Calculated properties

Compound; Space group; Functional; Result
Sr7SnN6; Pbcn; r2SCAN; "electron density of states mass 0.28 m_e; effective density of conduction states at 300 K 3.6e+18 per cm³; distance to the next conduction band 0.99 eV; hole mass 7.2 m_e; hole density of states mass 8.3 m_e; effective density of valence states at 300 K 6e+20 per cm³"
rhombohedral K₄SmHo₃Se₈; R3̄m; r²SCAN+rVV10; "electron density of states mass 1.2 m_e; effective density of conduction states at 300 K 3.2e+19 per cm³; distance to the next conduction band 0.00 eV; hole mass 0.69 m_e; hole density of states mass 1.3 m_e; effective density of valence states at 300 K 3.9e+19 per cm³"
orthorhombic ordered Sr₀.₅Ca₀.₅HfO₃; Pmc2₁; r2SCAN; "electron density of states mass 0.83 m_e; effective density of conduction states at 300 K 1.9e+19 per cm³; distance to the next conduction band 0.10 eV; hole mass 3.5 m_e; hole density of states mass 5.5 m_e; effective density of valence states at 300 K 3.2e+20 per cm³"
Pb3Cd3(BO3)4; P63/m; r2SCAN; "electron density of states mass 1.3 m_e; effective density of conduction states at 300 K 3.6e+19 per cm³; distance to the next conduction band 0.56 eV; hole mass 2.5 m_e; hole density of states mass 9.0 m_e; effective density of valence states at 300 K 6.8e+20 per cm³"
tetragonal Bi₂CdO₂Se₂; P4₂/nmc; r2SCAN; "electron density of states mass 0.61 m_e; effective density of conduction states at 300 K 1.2e+19 per cm³; distance to the next conduction band 0.00 eV; hole mass 0.80 m_e; hole density of states mass 3.7 m_e; effective density of valence states at 300 K 1.8e+20 per cm³"
RbGdTeS; R3m; r²SCAN+rVV10; "electron density of states mass 1.7 m_e; effective density of conduction states at 300 K 5.5e+19 per cm³; distance to the next conduction band of its spin 0.00 eV; hole mass 0.77 m_e; hole density of states mass 1.6 m_e; effective density of valence states at 300 K 5.2e+19 per cm³"
monoclinic Bi₂PdAuO₆; P2₁/c; r2SCAN; "electron density of states mass 1.5 m_e; effective density of conduction states at 300 K 4.8e+19 per cm³; distance to the next conduction band of its spin 0.06 eV; hole mass 4.1 m_e; hole density of states mass 6.9 m_e; effective density of valence states at 300 K 4.5e+20 per cm³"
tetragonal ScNpTiO₆; P4₂nm; r2SCAN; "electron density of states mass 3.4 m_e; effective density of conduction states at 300 K 1.6e+20 per cm³; distance to the next conduction band of its spin 0.00 eV; distance to the conduction bottom of the other spin 0.42 eV; hole mass 13 m_e; hole density of states mass 17 m_e"
monoclinic MoP₂O₇; C2; r²SCAN+U; "electron density of states mass 4.1 m_e; effective density of conduction states at 300 K 2.1e+20 per cm³; distance to the next conduction band of its spin 1.14 eV; hole mass 7.0 m_e; hole density of states mass 6.3 m_e; effective density of valence states at 300 K 3.9e+20 per cm³"
monoclinic Lu₁₁Y₅O₂₄; C2; r2SCAN; "electron density of states mass 0.48 m_e; effective density of conduction states at 300 K 8.3e+18 per cm³; distance to the next conduction band 0.65 eV; hole mass 4.3 m_e; hole density of states mass 5.7 m_e; effective density of valence states at 300 K 3.5e+20 per cm³"
tetragonal InPS₄; P4̄2c; r²SCAN+rVV10; "electron density of states mass 0.88 m_e; effective density of conduction states at 300 K 2.1e+19 per cm³; distance to the next conduction band 0.61 eV; hole mass 2.5 m_e; hole density of states mass 2.0 m_e; effective density of valence states at 300 K 7.3e+19 per cm³"
hexagonal NaMg₄Os₂H₁₃; P6₃/mmc; r2SCAN; "electron density of states mass 2.1 m_e; effective density of conduction states at 300 K 7.9e+19 per cm³; distance to the next conduction band 0.00 eV; hole mass 11 m_e; hole density of states mass 17 m_e; effective density of valence states at 300 K 1.7e+21 per cm³"
PbPtO2; Imma; r2SCAN; "electron density of states mass 2.1 m_e; effective density of conduction states at 300 K 7.4e+19 per cm³; distance to the next conduction band 0.43 eV; hole mass 0.37 m_e; hole density of states mass 0.36 m_e; effective density of valence states at 300 K 5.3e+18 per cm³"
Cs4UO2(CO3)3; C2/c; r2SCAN; "electron density of states mass 49 m_e; effective density of conduction states at 300 K 8.7e+21 per cm³; distance to the next conduction band 0.00 eV; hole density of states mass 20 m_e; effective density of valence states at 300 K 2.2e+21 per cm³; distance to the next valence band 0.00 eV"
cubic NaTl₂InF₆; Fm3̄m; r2SCAN; "electron density of states mass 1.3 m_e; effective density of conduction states at 300 K 3.6e+19 per cm³; distance to the next conduction band 1.16 eV; hole mass 2.1 m_e; hole density of states mass 16 m_e; effective density of valence states at 300 K 1.7e+21 per cm³"
monoclinic Ag₂CdSnSe₂S₂; C2; r²SCAN+rVV10; "electron density of states mass 0.092 m_e; effective density of conduction states at 300 K 7e+17 per cm³; distance to the next conduction band 2.16 eV; hole mass 0.82 m_e; hole density of states mass 1.5 m_e; effective density of valence states at 300 K 4.8e+19 per cm³"
rhombohedral CuRhSe₂; R3̄m; r2SCAN; "electron density of states mass 0.98 m_e; effective density of conduction states at 300 K 2.4e+19 per cm³; distance to the next conduction band 2.04 eV; hole mass 1.1 m_e; hole density of states mass 3.8 m_e; effective density of valence states at 300 K 1.8e+20 per cm³"
triclinic Y₆NiI₁₀; P1̄; r²SCAN+rVV10; "electron density of states mass 1.4 m_e; effective density of conduction states at 300 K 4.2e+19 per cm³; distance to the next conduction band 0.05 eV; hole mass 1.9 m_e; hole density of states mass 2.4 m_e; effective density of valence states at 300 K 9.6e+19 per cm³"
monoclinic ordered BeI₀.₅Cl₁.₅; Cm; r²SCAN+rVV10; "electron density of states mass 0.70 m_e; effective density of conduction states at 300 K 1.5e+19 per cm³; distance to the next conduction band 0.22 eV; hole mass 9.3 m_e; hole density of states mass 16 m_e; effective density of valence states at 300 K 1.6e+21 per cm³"
monoclinic LaY₅N₆; C2/m; r2SCAN; "electron density of states mass 0.57 m_e; effective density of conduction states at 300 K 1.1e+19 per cm³; distance to the next conduction band 1.27 eV; hole mass 0.58 m_e; hole density of states mass 1.2 m_e; effective density of valence states at 300 K 3.4e+19 per cm³"
monoclinic Cs₃Ho₂TmSe₆; C2/m; r²SCAN+rVV10; "electron density of states mass 1.1 m_e; effective density of conduction states at 300 K 3e+19 per cm³; distance to the next conduction band 0.52 eV; hole mass 0.75 m_e; hole density of states mass 1.5 m_e; effective density of valence states at 300 K 4.5e+19 per cm³"
rhombohedral K₂Na₂HgP₂; R3̄m; r²SCAN+rVV10; "electron density of states mass 1.6 m_e; effective density of conduction states at 300 K 4.9e+19 per cm³; distance to the next conduction band 1.40 eV; hole mass 3.4 m_e; hole density of states mass 6.6 m_e; effective density of valence states at 300 K 4.2e+20 per cm³"
monoclinic K₃La₂SmTe₆; C2/m; r²SCAN+rVV10; "electron density of states mass 1.4 m_e; effective density of conduction states at 300 K 4.1e+19 per cm³; distance to the next conduction band 0.23 eV; hole mass 0.72 m_e; hole density of states mass 1.3 m_e; effective density of valence states at 300 K 3.6e+19 per cm³"
Sr2CuSbS5; Cmc21; r2SCAN; "electron density of states mass 3.0 m_e; effective density of conduction states at 300 K 1.3e+20 per cm³; distance to the next conduction band 0.15 eV; hole mass 1.3 m_e; hole density of states mass 3.1 m_e; effective density of valence states at 300 K 1.4e+20 per cm³"